DFT results

DFT-PBE predicts that CdZnSi2O6 (R3, rhombohedral) has a conventional cell volume (hexagonal axes) of 321.2 Å³ and a number of formula units Z of 3.
DFT (r2SCAN) predicts that Lu2ZrO3F4 (C2, monoclinic) has a unit cell volume of 460.8 Å³ and a number of atoms in the cell of 40.